First-principles data

When Ca2PdCu2 (Immm) is calculated with r2SCAN, the spectral extent of optical hyperbolicity is 0.00 eV and the average interband ε₂ between 800 and 2500 nm is 25.
When Ta6WRh (I4/mmm) is calculated with r2SCAN, the spectral extent of optical hyperbolicity is 0.00 eV and the average interband ε₂ between 800 and 2500 nm is 48.
When Al4 Y3 (#71) is calculated with r2SCAN, the spectral extent of optical hyperbolicity is 0.00 eV and the average interband ε₂ between 800 and 2500 nm is 27.
We ran r2SCAN on Ba2 Ge3 Pd4 Zn1 (#115) and found that its spectral extent of optical hyperbolicity is 0.00 eV and its average interband ε₂ between 800 and 2500 nm is 36.
When Eu1 Pd1 Tl2 (#63) is calculated with r2SCAN, the spectral extent of optical hyperbolicity is 0.00 eV and the average interband ε₂ between 800 and 2500 nm is 39.
We ran r2SCAN on Ir1 Zn3 (#59) and found that its spectral extent of optical hyperbolicity is 0.00 eV and its average interband ε₂ between 800 and 2500 nm is 32.
When ZrAuSb2 (Amm2) is calculated with r2SCAN, the spectral extent of optical hyperbolicity is 0.00 eV and the average interband ε₂ between 800 and 2500 nm is 29.
We ran r2SCAN on La4Rh3Si (Pmm2) and found that its spectral extent of optical hyperbolicity is 0.00 eV and its average interband ε₂ between 800 and 2500 nm is 36.
When Bi2 Cu2 In1 O4 Se2 (#139) is calculated with r2SCAN+rVV10, the spectral extent of optical hyperbolicity is 0.44 eV and the average interband ε₂ between 800 and 2500 nm is 4.8.
When Ac2 Ga7 Mg1 (#115) is calculated with r2SCAN, the spectral extent of optical hyperbolicity is 0.00 eV and the average interband ε₂ between 800 and 2500 nm is 44.
When Au1 Ba1 Ga2 In1 (#44) is calculated with r2SCAN, the spectral extent of optical hyperbolicity is 0.00 eV and the average interband ε₂ between 800 and 2500 nm is 27.
We ran r2SCAN on La4NiGa3 (Pmm2) and found that its spectral extent of optical hyperbolicity is 0.00 eV and its average interband ε₂ between 800 and 2500 nm is 36.